Q: What does r2SCAN meta-GGA give for B20 PtAl (space group P2₁3) (applied [110]–[001] shear of +2.25%)?
A: The DOS within ~0.2 eV of EF is 0.192 states/eV per atom, the E_strained − E_unstrained is 1.892 meV per atom and the shearing stress is 1.842 GPa.

Task: estimate the PBEsol+SOC result for CdMoN2 (space group P63mc) (on the lattice of ZnMoN2).
Answer: DOS within ~0.2 eV of EF 0.065 states/eV per atom

Task: estimate the HISS result for Ta₃Cr (space group Immm) (with the lattice vectors of V₃Cr) (remark: doubtful: it relaxed to a cell whose proportions differ from the given one's by over 8%).
Answer: DOS within ~0.2 eV of EF 0.417 states/eV per atom and average Fermi velocity 6.857 10⁵ m/s

Task: estimate the HSE06 hybrid DFT result for RhCu2Ga (space group P4/mmm) (+3% uniaxial strain along [110]).
Answer: DOS within ~0.2 eV of EF 0.175 states/eV per atom, average Fermi velocity 8.235 10⁵ m/s, E_strained − E_unstrained 8.306 meV per atom and uniaxial stress (tension positive) 6.627 GPa

Task: estimate the DFT (PBEsol) result for In₂AlAs₂Sb (space group P3̄m1).
Answer: DOS within ~0.2 eV of EF 0.459 states/eV per atom

Task: estimate the DFT (PBEsol) result for CrRh₅(101̄0) surface (space group P6̄2m) (film 16.0 angstroms in thickness).
Answer: DOS within ~0.2 eV of EF 1.382 states/eV per atom

Q: What does rMS-RPBEl give for V5W2Cr (space group I4/mmm) (at 6 GPa)?
A: The DOS within ~0.2 eV of EF is 1.091 states/eV per atom.

Task: estimate the HSE06 hybrid DFT result for Sc₃Pd₂Zn (space group P4/mmm).
Answer: DOS within ~0.2 eV of EF 0.434 states/eV per atom, isotropic shear modulus μ (Hill approximation) 44.62 GPa, aggregate Young's modulus Y (VRH) 116.3 GPa, elastic stiffness c11 156.2 GPa, elastic stiffness c12 81.40 GPa and elastic stiffness c13 66.17 GPa

Task: estimate the HSE06 hybrid DFT result for PdPtTe₂ (space group Pmmm).
Answer: DOS within ~0.2 eV of EF 0.084 states/eV per atom

Task: estimate the LDA+SOC result for Co₃Al (space group Fm3̄m).
Answer: DOS within ~0.2 eV of EF 1.399 states/eV per atom, maximum site-projected spin moment 1.536 μB and magnitude of the largest atomic orbital magnetic moment 0.095 μB

Task: estimate the r2SCAN+D3(BJ) result for 2H-TaS₂.
Answer: DOS within ~0.2 eV of EF 0.757 states/eV per atom and relative total energy (R3̄m phase taken as zero) -16.67 meV per atom

Task: estimate the SCAN+rVV10 result for SnWS2Se2 (space group Cm).
Answer: DOS within ~0.2 eV of EF 0.312 states/eV per atom